Formula, Space group, Method, Remark, Result
FeF2, "C2/m, #12", PBEsol, not the ground state, unit cell volume 221.4 Å³; number of atoms in the cell 18
Nb4As3Se, "P-6m2, #187", PBEsol, -, unit cell volume 137.4 Å³; number of formula units Z 1
MnRh5Zn6, "Immm, #71", r²SCAN, -, unit cell volume 323.0 Å³; number of formula units Z 2
CsIO3, "R3m, #160", r²SCAN, -, "unit cell volume (hexagonal axes, Z = 3) 306.9 Å³; volume per atom 20.46 Å³"
Y2BiC2, "I4/mmm, #139", r²SCAN, -, unit cell volume (10 atoms) 206.9 Å³
RbSnSe2S, P-1, r2SCAN+rVV10, -, unit cell volume 300.8 Å³; number of formula units Z 2; volume per atom 30.08 Å³
CaZrPt2Al, "I-4m2, #119", PBEsol, -, unit cell volume (10 atoms) 204.4 Å³
Ga4TeSeS2, "P3m1, #156", optB88-vdW, -, unit cell volume 202.7 Å³; number of atoms in the cell 8
Ca2MgSe3, Cc, PBEsol, -, unit cell volume 752.9 Å³; number of atoms in the cell 24
AgSnGaF6, "P312, #149", PBEsol, -, unit cell volume 135.9 Å³; number of atoms in the cell 9
BaSrLaRuO6, R3, optB88-vdW, -, unit cell volume (hexagonal axes) 465.2 Å³; number of formula units Z 3
WReS4, P-6m2, rev-vdW-DF2, -, unit cell volume (Z = 1) 107.0 Å³
Mg2SeTe, I-42d, WC, -, unit cell volume 474.0 Å³; number of formula units Z 4
CdS, P42/mnm, r2SCAN+rVV10, -, unit cell volume 210.2 Å³; number of atoms in the cell 8
In2SeS, "P2/m, #10", PET-OMAD-S (machine-learned potential), doubtful: it relaxed to a cell whose proportions differ from the given one's by over 8%, unit cell volume 194.8 Å³; number of formula units Z 2
CoPt4, "I4/m, #87", PBEsol, -, unit cell volume 142.8 Å³; number of atoms in the cell 10
InGaS3, "Cmc2_1, #36", r2SCAN+D3(BJ), -, unit cell volume 445.2 Å³; number of atoms in the cell 20
MgCu2Ge, Fm-3m, PET-OMat-S (machine-learned potential), -, unit cell volume (16 atoms) 232.4 Å³
Ta4AlGa, "I422, #97", rev-vdW-DF2, -, unit cell volume 203.5 Å³; number of atoms in the cell 12; volume per atom 16.96 Å³
HfZrO4, "P2_1/m, #11", PBE, -, unit cell volume (12 atoms) 136.8 Å³
Ca2BiI, "Fd-3m, #227", r2SCAN+rVV10, -, unit cell volume 2250 Å³; number of formula units Z 16; volume per atom 35.15 Å³
Sc3Ru2Ga, "P4/mmm, #123", r2SCAN+SOC, -, unit cell volume (Z = 1) 102.7 Å³; volume per atom 17.11 Å³
TaNbAl6, "C2/m, #12", PBEsol, -, unit cell volume (16 atoms) 249.9 Å³
Na3As, "Fm-3m, #225", r2SCAN+rVV10, -, unit cell volume (16 atoms) 349.6 Å³
Rb3TaSeTe3, "R3m, #160", HSE06, -, "unit cell volume (hexagonal axes, 24 atoms) 1031 Å³"
ZrIn2Si, "I4/mmm, #139", SCAN+rVV10, -, unit cell volume 158.4 Å³; number of formula units Z 2
HfTiF6, "Fm-3m, #225", SevenNet-l3i5 (machine-learned potential), -, unit cell volume 563.0 Å³; number of formula units Z 4
ZrCl2, "P6_3/mmc, #194", HSE06+D3, -, unit cell volume 122.3 Å³; number of atoms in the cell 6
Mg5Zr4, "I4/mmm, #139", SevenNet-l3i5 (machine-learned potential), -, unit cell volume 414.9 Å³; number of formula units Z 2
magnesite (MgCO3), "R-3c, #167", PET-MAD-S 1.6 (machine-learned potential), -, "unit cell volume (hexagonal axes, 30 atoms) 278.4 Å³"
hcp Ti, -, spline MEAM (force field), -, unit cell volume 34.79 Å³; number of atoms in the cell 2; volume per atom 17.40 Å³
Al3RhGa2, Immm, MACE-MPA-0 (machine-learned potential), -, unit cell volume (12 atoms) 195.1 Å³